DFT results

Formula & Symmetry & Theory & EFG tensor eigenvalue V$_{zz}$ for Mg [×10²¹ V/m²] & η$_{Q}$(Mg) & Magnitude of e²qQ/h at the Mg site [MHz] & Highest nuclear quadrupole resonance frequency of magnesium [MHz] & EFG tensor eigenvalue V$_{zz}$ for Mn [×10²¹ V/m²] & η$_{Q}$(Mn) \\
\hline
tetragonal Mg$_{4}$MnSe$_{5}$ & I$\bar{4}$, tetragonal & r²SCAN+rVV10 & 0.035 & 0.88 & 0.167 & 0.045 & 0.028 & 0.01 \\